First-principles data

skippenite (Bi2TeSe2) in R-3m, at 300 K
functional: r2SCAN+rVV10
median v_g of heat-carrying phonons along the direction of lowest κ: 0.85 km s⁻¹
τ_median of heat carriers along the axis of smallest κ: 54 ps

K₂Ni(CO₃)₂·4H₂O in P2₁/c, monoclinic, calculated at 300 K
functional: r2SCAN+U+rVV10
median group velocity of heat-carrying phonons: 2.0 km s⁻¹

Mn₄P₆N₁₂S in I4̄3m, cubic, calculated at 300 K
functional: DFT (r2SCAN)
median group velocity of heat-carrying phonons: 3.7 km s⁻¹

Dy2O2(SO4) in C2/c, at 300 K
functional: DFT (r2SCAN)
median speed of heat-carrying phonons along the highest-κ direction: 1.8 km s⁻¹
κ-weighted median phonon lifetime for transport along the most conductive direction: 5.2 ps

Ba₂InTiS₅ in Cmc2₁, orthorhombic, calculated at 300 K
functional: r2SCAN+rVV10
median v_g of heat-carrying phonons along the direction of lowest κ: 1.8 km s⁻¹
τ_median of heat carriers along the axis of smallest κ: 14 ps

Cs₂RbMn₂F₇ in I4/mmm, tetragonal, calculated at 300 K
functional: r2SCAN+U
median v_g of heat-carrying phonons along the direction of lowest κ: 1.6 km s⁻¹
τ_median of heat carriers along the axis of smallest κ: 20 ps

Ba2Ca2BiPO in I4mm, at 300 K
functional: r2SCAN+rVV10
median v_g of heat-carrying phonons along the direction of lowest κ: 1.7 km s⁻¹
τ_median of heat carriers along the axis of smallest κ: 34 ps

BaY₂O₄ (barium yttrium oxide) in Pnma, orthorhombic, calculated at 300 K
functional: DFT (r2SCAN)
median v_g of heat-carrying phonons along the direction of lowest κ: 2.4 km s⁻¹
τ_median of heat carriers along the axis of smallest κ: 23 ps

MgZrN2 in Pnma, at 300 K
functional: DFT (r2SCAN)
median speed of heat-carrying phonons along the highest-κ direction: 3.9 km s⁻¹
κ-weighted median phonon lifetime for transport along the most conductive direction: 23 ps

SbPoCl in P63mc, at 300 K
functional: r2SCAN+rVV10
median v_g of heat-carrying phonons along the direction of lowest κ: 0.89 km s⁻¹
τ_median of heat carriers along the axis of smallest κ: 11 ps

diyttrium carbide electride, calculated at 300 K
functional: r2SCAN+rVV10
median speed of heat-carrying phonons along the highest-κ direction: 2.4 km s⁻¹
κ-weighted median phonon lifetime for transport along the most conductive direction: 16 ps

ZnCo4O8 in C2/m, at 600 K
functional: r2SCAN+U
median v_g of heat-carrying phonons along the direction of lowest κ: 3.0 km s⁻¹
τ_median of heat carriers along the axis of smallest κ: 4.0 ps

AgAl₃As₂Te₂ in P4̄m2, tetragonal, calculated at 600 K
functional: r2SCAN+rVV10
median speed of heat-carrying phonons along the highest-κ direction: 1.4 km s⁻¹
κ-weighted median phonon lifetime for transport along the most conductive direction: 3.5 ps

TeO₂ (tellurium dioxide) in C2/c, monoclinic, calculated at 600 K
functional: r2SCAN+rVV10
median speed of heat-carrying phonons along the highest-κ direction: 2.3 km s⁻¹
κ-weighted median phonon lifetime for transport along the most conductive direction: 5.3 ps

Na2PdO3 in C2/m, at 600 K
functional: DFT (r2SCAN)
median v_g of heat-carrying phonons along the direction of lowest κ: 2.2 km s⁻¹
τ_median of heat carriers along the axis of smallest κ: 4.9 ps

IrGe in Pnma, at 300 K
functional: DFT (r2SCAN)
median v_g of heat-carrying phonons along the direction of lowest κ: 1.4 km s⁻¹
τ_median of heat carriers along the axis of smallest κ: 8.4 ps